Simulation summary

Formula, Symmetry, Functional, Result
Sr4CrNb3O12, Im-3m, r2SCAN+U, unit cell volume (40 atoms) 510.8 Å³; volume per atom 12.77 Å³
tetragonal scandium indium sulfide ScIn3S6, I41/amd, r2SCAN+rVV10, unit cell volume 1870 Å³; number of atoms in the cell 80